{"formula": "CrTiF8", "sg": "C2/c", "xc": "r2SCAN+U+rVV10", "conventional cell volume [Å³]": 976.8, "number of formula units Z": 8}